Calculated properties

Task: estimate the HSE result for Fe3MoPt12 (P4/mmm).
Answer: calculated VBM–CBM gap 0.00 eV

Task: estimate the r2SCAN+rVV10 result for Cs2F4OTe (Cmcm).
Answer: mass density 4.81 g/cc, energy relative to competing phases -40 meV/atom and cohesive energy (E_coh) 3.82 eV per atom

Task: estimate the LDA result for AgZnScSe3 (Cm) (remark: doubtful).
Answer: directionally averaged hole effective mass (harmonic mean) 0.825 m_0

Q: What does r2SCAN+rVV10 give for La2PS (Pmmn)?
A: The electronic density of states at the Fermi level N(EF) is 0.36 per eV per atom.